DFT-PBE gives HfO2 [P42/nmc] (remark: doubtful) a birefringence (ne − no) of -0.119.
DFT-PBEsol predicts that K4ICl3 [Pm-3m] has a birefringence (ne − no) of 0.000.
DFT-PBEsol predicts that periclase (magnesium oxide) has a birefringence (ne − no) of 0.000.
DFT-PBEsol gives ordered K1.25Na0.75S [P-43m] a birefringence (ne − no) of 0.000.